[HSE06] monoclinic V2CrNa3S6 in C2/m: computed least direct gap = 1.74 eV
[r2SCAN, harmonic] tetragonal ZnNd4Se3 in I4/mmm, element: Zn: lowest optical phonon at Γ (negative if imaginary) by r2SCAN = 74 cm⁻¹, highest phonon at Γ without the LO shift by r2SCAN = 176 cm⁻¹, lowest phonon among the waves that double the cell (negative if imaginary) by r2SCAN = 48 cm⁻¹, most imaginary phonon (negative, or 0 if there is none) by r2SCAN = 0 cm⁻¹, top of the phonon spectrum by r2SCAN = 176 cm⁻¹, mean phonon frequency by r2SCAN = 124 cm⁻¹
[r2SCAN+D4] cubic BiHgBaRb in F-43m, neutral antisite Ba on the Rb sublattice, 32-atom supercell, referenced to the pure elements (remark: doubtful: it includes the strain energy of another functional's geometry): formation energy = -0.77 eV
[r2SCAN+rVV10] hexagonal MoWS4 in P-6m2, at T = 600 K: frequency below which heat is carried (50%) = 110 cm-1, frequency below which heat is carried (90%) = 156 cm-1
[r2SCAN+U] orthorhombic NbCoSr4O8 in Cmmm: hole mass (along a) = 0.99 m_e, hole mass (along b) = 1.9 m_e, hole mass (along c) = 21 m_e
[SevenNet-l3i5 (machine-learned potential)] orthorhombic NbTaBa2O7 in Amm2: volume = 15.4 Å³ per atom
[HSE06] ErH3 in P-3c1: undoped conductivity over relaxation time (a, 300 K) = 0.048 ×10¹⁸ per Ω m s, undoped conductivity over relaxation time (a, 600 K) = 0.53 ×10¹⁸ per Ω m s, undoped conductivity over relaxation time (a, 900 K) = 1.5 ×10¹⁸ per Ω m s, undoped conductivity over relaxation time (c, 300 K) = 0.050 ×10¹⁸ per Ω m s, undoped conductivity over relaxation time (c, 600 K) = 0.54 ×10¹⁸ per Ω m s, undoped conductivity over relaxation time (c, 900 K) = 1.5 ×10¹⁸ per Ω m s
[r2SCAN+rVV10] claudetite (arsenious oxide) in P2_1/c: electron mass (along b) = 0.65 m_e, electron mass (normal to the ab plane) = 0.83 m_e, electron mass (along a) = 1.9 m_e
[r2SCAN+SOC] tetragonal CoSc2 in I4/mmm: spin magnetisation = 0.20 T
[r²SCAN] Sc3Cu2Ag3 in P-62m: elastic constant (C11) = 155 GPa, elastic constant (C12) = 69.6 GPa, elastic constant (C13) = 70.6 GPa, elastic constant (C33) = 107 GPa, elastic constant (C44) = 37.3 GPa
[r2SCAN+rVV10] Cs3YBi2S6 in C2/m: mean Bader charge (Cs) = 0.79 e, mean Bader charge (Y) = 2.04 e, mean Bader charge (Bi) = 1.38 e, mean Bader charge (S) = -1.19 e
[r2SCAN+rVV10 with HSE06 band edges] tantalum diselenide/single-layer α-In2Se3 (tetrahedral indium down) contact (remark: this method failed a lab check: a barrier's change between two contacts, against spectra): electron barrier = 1.294 eV, hole barrier = 0.244 eV